1. Al3NP2 in P3m1, -0.8% equibiaxial strain in (11-20): r²SCAN energy relative to the unstrained cell 1.603 meV/atom, mean in-plane stress, positive in tension -1.863 GPa
2. NaInO2 in R-3m, +2.4% biaxial strain in the (0001) plane: SevenNet-l3i5 (machine-learned potential) energy relative to the unstrained cell 11.08 meV/atom, mean in-plane stress, positive in tension 5.519 GPa
3. cubic SrTiO3, under uniaxial strain of +2.4% in the [111] direction: PBEsol energy relative to the unstrained cell 5.744 meV/atom, uniaxial stress, positive in tension 6.561 GPa
4. La3FeAl2O9 in P-3m1, +3.6% shear deformation between [1-100] and [11-20]: CHGNet 0.3.0 (machine-learned potential) energy relative to the unstrained cell 1.863 meV/atom, shear stress 2.992 GPa